First-principles data

Calculations on Tb₃Co₂Ge₄ (terbium cobalt germanide) (C2/m) with r²SCAN yield a μ_net without 4f moments of 0.00 μB per formula unit.

Calculations on TbFe6Sn6 (Cmcm) with r²SCAN yield a μ_net without 4f moments of 0.00 μB per formula unit.

With r2SCAN+U, we obtain for CaTbMo₂O₈ (calcium terbium molybdenum oxide) (I-4) a μ_net without 4f moments of 0.00 μB per formula unit.